Simulation summary

Lu2SiO4S (P4/nmm, No. 129) was studied in PBE, where its unit cell volume equals 238.2 Å³, its number of formula units Z equals 2 and its volume per atom equals 14.89 Å³.

Within SevenNet-l3i5 (machine-learned potential), In7NP6 (R3m, No. 160) is found to have a unit cell volume (hexagonal axes, Z = 3) of 1038 Å³.

Within HSE06, SnPdMg5 (P4/mmm, No. 123) is found to have a unit cell volume (7 atoms) of 148.4 Å³.

cobalt chloride (Pbca, No. 61) was studied in r²SCAN+rVV10, where its unit cell volume equals 207.1 Å³, its number of formula units Z equals 4 and its volume per atom equals 17.26 Å³.